Computed values

crystal, symmetry, case, functional, remark, result
V13W3, Amm2, -, r2SCAN, -, "plasma energy 6.63 eV; root-mean-square Fermi velocity 4.05 ×10⁵ m/s; ρ0 × λ 4.81 ×10⁻¹⁶ Ω m²; ωp,min 6.60 eV; largest principal plasma frequency 6.67 eV; best-axis ρλ 4.80 ×10⁻¹⁶ Ω m²"
AgTa₂O₆, C2/m, -, r2SCAN shifted to the HSE06 gap, -, "calculated E_onset − Eg 0.24 eV; direct optical absorption onset E_onset at 10 μm⁻¹ 2.07 eV; ideal solar cell efficiency η (thickness L = 0.5 μm, direct absorption) 18.5 %"
Ba₅Ho₈Mn₄O₂₁, I4/m, -, r2SCAN+U, -, nearest-neighbour Mn–O distance 2.03 Å; nearest-neighbour Ho–O distance 2.25 Å; nearest-neighbour Ba–O distance 2.64 Å
SrCa₂SnO, P4/mmm, -, HSE06, -, volume per atom 24.1 A^3/atom
WMoTe₂Se₂, P-6m2, "substitutional nitrogen impurity at the tellurium site (NTe), in the growth that favours it most", r2SCAN+rVV10 with HSE06 band edges, -, formation energy (EF = Eg/2) 1.28 eV
Na2LiIrO4, P2/m, at 600 K, r2SCAN, -, third-order force as a percentage of the second-order force for classical thermal displacements 25; percent 4-phonon contribution to τ⁻¹ of heat-carrying phonons 20; tunnelling contribution as a percentage of thermal conductivity 12
LaGaOS₂, Pbcm, -, r2SCAN, -, total (electronic + ionic) dielectric constant 22.4
Ru₂CuAl₃, Cmmm, -, "r2SCAN, for the best-conducting or the mean polarisation", above a zero of ε1 at 2.11 eV that is too damped to count, lowest plasmon energy for the most conductive or the average polarisation 20.93 eV